{"compound": "C4H10N8O8", "space_group": "P21/c", "method": "r²SCAN+rVV10", "energy above the ground-state hull [meV atom⁻¹]": 599, "energy of cohesion [eV per atom]": 4.04, "crystal density [g cm⁻³]": 1.90}
{"compound": "CdZn4O5", "space_group": "I4/mmm", "method": "r²SCAN+D3(BJ)", "remark": "doubtful: it includes the strain energy of another functional's geometry", "enthalpy of formation [eV per atom]": -1.45}
{"compound": "ScLa3Sb5", "space_group": "P63/mcm, #193", "method": "r²SCAN+rVV10", "lightness (L*)": 74, "CIE a*": 1, "colour coordinate b*": -1, "metric chroma C*_ab": 1}
{"compound": "ScRhSi2", "space_group": "Pnma", "method": "r2SCAN", "one-dimensional r.m.s. amplitude of vibration of scandium atoms at 0 K [Å]": 0.043, "one-dimensional r.m.s. amplitude of vibration of rhodium atoms at 0 K [Å]": 0.033, "one-dimensional r.m.s. amplitude of vibration of silicon atoms at 0 K [Å]": 0.047}
{"compound": "Mo3WTe2S6", "space_group": "P-6m2, #187", "system": "conduction electrons", "method": "r²SCAN with spin–orbit coupling", "remark": "The undoped crystal's own electrons and holes change the coefficient by 10 μV/K or more up to 10²⁰ per cm³ at 300 K, up to 10²⁰ at 600 K and up to 10²¹ at 900 K, and the second set's often at heavier doping and lower temperature too. Those values, of which some even have their sign reversed, hang on the overlap, and on giving electrons and holes the same relaxation time. r2SCAN can close a real gap", "max. power factor/τ (T = 300 K) [×10¹⁰ W/(m K² s)]": 2.7, "max. power factor/τ (T = 600 K) [×10¹⁰ W/(m K² s)]": 8.8, "max. power factor/τ (T = 900 K) [×10¹⁰ W/(m K² s)]": 15}
{"compound": "AuSbF2", "space_group": "C2, #5", "method": "r²SCAN+rVV10", "enthalpy of formation [eV per atom]": -1.65}
{"compound": "F-43m InAs(110) on R-3m RbTmS2(10-14)", "method": "r²SCAN+rVV10", "separation work [J/m2]": 0.50, "smallest cross-interface atomic separation [Å]": 2.66, "interface dipole Δ [eV]": 1.14}
{"compound": "yttrium aluminum garnet (Y3Al5O12)", "system": "Ti at the Y position", "method": "HSE06", "zero-phonon line for electron capture in charge state +1 [eV]": 3.53, "mean phonon energy of the q → q − 1 electron-capture transition with q = +1 [meV]": 77}
{"compound": "AlPbTeO6", "space_group": "P-31c, #163", "method": "r2SCAN", "worst-axis ρ_0λ [×10⁻¹⁶ Ω m²]": 33.9}
{"compound": "Cd4TeSe2S", "space_group": "I-42m, #121", "method": "HSE06 with spin–orbit coupling", "undoped conductivity σ divided by scattering time τ at 900 K [×10¹⁸ per Ω m s]": 0.00062}
{"compound": "CaPb3Te4", "space_group": "Cmmm", "method": "r²SCAN+rVV10", "net magnetization [Bohr magnetons per atom]": 0.00}
{"compound": "Ir4PrB4", "space_group": "P42/n, #86", "method": "r2SCAN", "worst-axis ρ_0λ [×10⁻¹⁶ Ω m²]": 51.9}